crystal & symmetry & method & E$_{hull}$ [meV per atom] & cohesive energy [eV atom⁻¹] & crystal density [g/cm³] & ΔH$_{f}$ (incl. SOC) [eV atom⁻¹] \\
\hline
NpCl$_{6}$ & R$\bar{3}$ & r2SCAN+rVV10 & 0.0 & 3.46 & 3.77 & -1.667 \\